Computed values

Formula	Space group	Method	Remark	Result
HgZn<sub>2</sub>S<sub>2</sub>Te	P3m1, No. 156	Stillinger-Weber (force field)	-	conventional cell volume (12 atoms) 289.3 Å³; volume per atom 24.11 Å³
Hf(CN<sub>2</sub>)F<sub>2</sub>	P4/mmm, No. 123	r2SCANh	-	unit cell volume (6 atoms) 111.0 Å³; volume per atom 18.50 Å³
ordered In<sub>0.5</sub>Al<sub>0.25</sub>Ga<sub>0.25</sub>As<sub>0.5</sub>Sb<sub>0.5</sub>	Pm, No. 6	PBEsol	-	volume of the conventional unit cell (8 atoms) 226.8 Å³
Ga3AlAs3Sb	P3m1	WC	-	unit-cell volume (8 atoms) 194.3 Å³
zinc-blende MgTe	-	r2SCAN	-	cell volume V 269.6 Å³; number of formula units Z 4
Ga4Al3N7	R3m	PET-OMat-S (machine-learned potential)	-	unit cell volume (hexagonal axes) 473.6 Å³; number of formula units Z 3
Al5InN6	P-3m1	PET-OMAD-S (machine-learned potential)	-	unit cell volume 107.9 Å³; number of formula units Z 1; volume per atom 8.992 Å³
Rb<sub>2</sub>AgVS<sub>4</sub>	Fddd, No. 70	PBEsol	-	unit cell volume (64 atoms) 1750 Å³; volume per atom 27.34 Å³
MoSeS	P-3m1, No. 164	rev-vdW-DF2	-	volume of the conventional unit cell (12 atoms) 229.5 Å³
TaNbTe<sub>2</sub>	P-62m, No. 189	PBEsol	-	volume of the unit cell 251.0 Å³; number of formula units Z 3; volume per atom 20.92 Å³
Zr<sub>2</sub>Al	P-62m, No. 189	r2SCAN+rVV10	-	unit cell volume (6 atoms) 125.8 Å³
Sr<sub>2</sub>Y<sub>2</sub>Ni<sub>4</sub>O<sub>11</sub>	Cmmm, No. 65	PBE+U	-	cell volume V (Z = 2) 443.5 Å³
La<sub>5</sub>Pb<sub>3</sub>	P6<sub>3</sub>/mcm, No. 193	r2SCAN	-	unit cell volume (Z = 2) 569.3 Å³
ordered CaMgSe<sub>0.5</sub>S<sub>1.5</sub>	Amm2, No. 38	PBEsol	-	conventional cell volume (16 atoms) 359.2 Å³
AlIn<sub>3</sub>N<sub>4</sub>	Amm2, No. 38	MACE-MPA-0 (machine-learned potential)	-	conventional cell volume 244.9 Å³; number of formula units Z 2
Ag<sub>6</sub>PO<sub>5</sub>Br	F-43m, No. 216	LDA	-	unit cell volume 793.6 Å³; number of formula units Z 4
ZrSi3	Pm-3m	r2SCAN	-	cell volume (Z = 1) 62.53 Å³; volume per atom 15.63 Å³
VNbP<sub>2</sub>	Pmc2<sub>1</sub>, No. 26	PBEsol	-	unit cell volume (8 atoms) 114.9 Å³
Zr2BSe	P63/mmc	r2SCAN	-	unit-cell volume 140.7 Å³; number of formula units Z 2
BiSbCr<sub>2</sub>O<sub>6</sub>	R3, No. 146	PBE	-	unit cell volume (hexagonal axes) 385.1 Å³; number of atoms in the cell 30
TaAu<sub>6</sub>Al	P4/mmm, No. 123	r2SCAN	-	cell volume V 139.1 Å³; number of formula units Z 1; volume per atom 17.39 Å³
Ag2MgGeSeTe3	Cm	optB88-vdW	-	volume of the conventional unit cell (16 atoms) 508.4 Å³
C<sub>9</sub>H<sub>5</sub>N	P-1, No. 2	r2SCAN+rVV10	-	unit-cell volume (30 atoms) 322.0 Å³; volume per atom 10.73 Å³
CrCu<sub>2</sub>Pd	Fm-3m, No. 225	r2SCAN	not the ground state	cell volume V (16 atoms) 215.7 Å³
Ga<sub>4</sub>SnSb<sub>2</sub>Te	Cm, No. 8	PBEsol	-	volume of the unit cell (Z = 6) 1401 Å³
Ga<sub>2</sub>In<sub>2</sub>BN<sub>5</sub>	Imm2, No. 44	AM05	-	volume of the conventional unit cell 230.8 Å³; number of atoms in the cell 20
A15 Nb3Ga	Pm-3n	MS2	-	unit-cell volume 137.8 Å³; number of formula units Z 2
CsZnF<sub>3</sub>	Pm-3m, No. 221	PET-MAD-S 1.6 (machine-learned potential)	-	unit cell volume 74.81 Å³; number of atoms in the cell 5; volume per atom 14.96 Å³
Mg<sub>2</sub>Co<sub>3</sub>CuO<sub>6</sub>	Pm, No. 6	r2SCAN	not the ground state	volume of the conventional unit cell (12 atoms) 114.1 Å³; volume per atom 9.509 Å³
Mo<sub>2</sub>InGaO<sub>8</sub>	Imm2, No. 44	SevenNet-l3i5 (machine-learned potential)	-	volume of the unit cell 286.3 Å³; number of formula units Z 2
Hf6NO	R-3	PBEsol	-	unit cell volume (hexagonal axes, Z = 3) 404.6 Å³
TiTaSnC	P-6m2, No. 187	r2SCAN	-	unit-cell volume (Z = 2) 121.1 Å³